{"compound": "Ge2P2S6", "space_group": "No. 7", "method": "r²SCAN+rVV10", "spontaneous polarisation [μC/cm²]": 45.6, "switching barrier upper bound [meV/atom]": 51.6, "polar well depth upper bound [meV/atom]": 11.4, "ideal switching field upper bound [MV/cm]": 32.4, "non-polar reference's energy above the crystal [meV/atom]": 11.4}